Computed values

We ran r2SCAN+DMFT at 600 K with no U on the anions and a fixed double counting on Mn$_3$FeAs$_4$ (manganese iron arsenide) (P$\bar{3}$m1) (double counting: fixed, bands: r2scan, kelvin: 600, wavelength: 5000) and found that its paramagnetic gap from the DMFT optics calculation is 0.0 eV, its R(5000 nm) from DMFT is 82 %, its optical absorption coefficient α at λ = 5000 nm (DMFT) is 24.7 per μm, its DMFT optical spectral weight below 0.5 eV relative to band theory is 71 %, its flat-surface solar absorptivity calculated by DMFT is 43 % and its visible light transmittance of a 10 nm metal film (DMFT) is 23 %.